Lattice constant a, by material and method

### BaCe2ZnS5 (I4/mcm)
| source | value | notes |
|---|---|---|
| GGA-PBEsol | 7.717 Å | calculated |
| lab | 7.91 Å | tetragonal |

### 3R-NbS2
| source | value | notes |
|---|---|---|
| r2SCAN+D3(BJ) | 3.332 Å | calculated |
| rev-vdW-DF2 | 3.322 Å | calculated |
| PBE+D3(BJ) | 3.299 Å | calculated |
| lab | 3.33 Å | rhombohedral |
| lab | 3.3 Å | 3R |

### PuZn2 (Fd-3m)
| source | value | notes |
|---|---|---|
| GGA-PBEsol | 7.53 Å | calculated |
| lab | 7.76 Å | Cu2Mg type, Pu-rich |

### NiAs-type NbS
| source | value | notes |
|---|---|---|
| GGA-PBEsol | 3.253 Å | calculated |
| r²SCAN | 3.297 Å | calculated |
| GGA-PBE | 3.322 Å | calculated |
| lab | 3.32 Å | NiAs type, with excess S, X-ray powder diffraction |
| lab | 3.33 Å | NiAs type |